Computed values

Rb$_3$VSe$_4$ in I$\bar{4}$3m by r²SCAN+rVV10 shifted to the HSE06 gap => 589 nm absorption coefficient due to k-conserving transitions 0.00 per μm, maximum theoretical PV efficiency for a 0.5-micrometer-thick absorber (direct absorption only) 20.2 %
Ca$_3$ZnAl$_3$In$_2$ in P$\bar{6}$2m by DFT-PBEsol => stiffness matrix element C33 69.66 GPa, stiffness matrix element C44 52.29 GPa, Poisson's ratio (Hill) 0.247, longitudinal wave velocity of the polycrystalline aggregate 4.795 km s⁻¹, polycrystalline shear wave velocity 2.779 km s⁻¹, Θ$_D$ (elastic) 324.2 K
BaHfAs2O8 in P-3m1, on the lattice of BaHfP2O8 by AM05 => CBM effective mass 0.47 m_e
barium superoxide in R$\bar{3}$m by r²SCAN+rVV10 => bulk elastic modulus 62 GPa
Ca9In3O2 in C2/m by DFT-r2SCAN => number of interstitial electrons per formula unit 0.53
GaAl$_2$As$_3$ in Cc by HSE06 + SOC => intrinsic thermopower at 900 K -252 μV K⁻¹
cerium scandium borate in R32 by r²SCAN+U and HSE06 => elastic constant C$_{11}$ 301 GPa, elastic constant C$_{12}$ 158 GPa, elastic constant C$_{13}$ 107 GPa, elastic constant C$_{33}$ 184 GPa, elastic constant C$_{44}$ 45.6 GPa, elastic constant C$_{14}$ 32.6 GPa
alpha-Cu3V2O8 in P-1 by DFT-r2SCAN => magnetization M 0.00 μ_B/atom
Hf$_3$In$_3$Al$_2$ in P$\bar{6}$2m by DFT-r2SCAN => unscreened Drude plasma frequency ħω_p 3.33 eV, minimum unscreened ħω_p over polarizations 2.08 eV, lowest volume plasmon energy E$_p$ 14.74 eV, opaque-surface solar absorptance α$_{sol}$ 44 %, visible transmittance T$_{vis}$ at a film thickness of 10 nm 20 %, hyperbolic bandwidth 0.00 eV
SrTiF6 in R-3m by DFT-PBEsol => static relative permittivity 20.9
CuMn$_2$Al$_3$ in P4/mmm by DFT-PBEsol => V/N 12.7 Å^3/atom
Ra$_2$Cu$_3$O$_4$Br$_2$ in I4/mmm by DFT-r2SCAN => spin contribution to the total magnetic moment with SOC 0.89 μB per formula unit
RhSn in P6$_3$/mmc by DFT-PBEsol => D(E) averaged from about 0.2 eV below to about 0.2 eV above E$_F$ 0.369 states/eV per atom
Th$_4$ZrAgIn$_2$(210) surface in I4/mcm by DFT-r2SCAN => E$_{surf}$ 1.17 J/m²
MoRhPd$_4$ in P2/m by DFT-r2SCAN => average QTAIM charge of Mo 0.89 e, average QTAIM charge of Rh -0.26 e, average QTAIM charge of Pd -0.16 e
PaOs in Pm$\bar{3}$m by DFT-r2SCAN => D$_{calc}$ 17.30 g/cm3, cohesive energy 7.40 eV/atom, DOS at the Fermi level 1.483 per eV per atom
V$_2$Ru in C2/m by DFT-r2SCAN => unscreened Drude plasma frequency ħω_p 5.54 eV, minimum unscreened ħω_p over polarizations 5.20 eV, lowest volume plasmon energy E$_p$ 10.61 eV, opaque-surface solar absorptance α$_{sol}$ 35 %, visible transmittance T$_{vis}$ at a film thickness of 10 nm 12 %, hyperbolic bandwidth 0.00 eV
Y$_3$GeTe$_2$ in C2/m by r²SCAN+rVV10 => Ge-site V$_{zz}$ 0.35 ×10²¹ V/m², EFG asymmetry parameter η at the Ge site 0.16, absolute value of the nuclear quadrupole coupling constant of germanium 1.64 MHz, highest NQR transition frequency for Ge 0.272 MHz
Ag$_{12}$Al$_{17}$ in I$\bar{4}$3m by DFT-r2SCAN => magnetization M 0.00 μ_B/atom
TmPtSn in P-62m by DFT-r2SCAN => average atomic basin volume of thulium from Bader analysis 15.2 Å^3, average atomic basin volume of platinum from Bader analysis 26.2 Å^3, average atomic basin volume of tin from Bader analysis 21.6 Å^3
Ag$_2$MnF$_6$ in C2/m by PBEsol+SOC => magnetization M 0.33 μ_B/atom
EuCuOSe in P4/nmm by DFT-r2SCAN => hyperbolic bandwidth 0.04 eV, avg. Im ε$_{inter}$ for λ from 800 to 2500 nm 4.4
KW$_3$Cl$_9$ in P$\bar{3}$1m by DFT-HSE06 => max. abs. magnetic moment per W atom (within atomic spheres) 1.03 Bohr magnetons
Y$_2$ScRh$_3$Ni$_3$In$_3$ in Imm2, -0.5% biaxial strain in the (010) plane by DFT-PBEsol => lowest zone-center optical phonon frequency (negative if imaginary) 57.21 cm⁻¹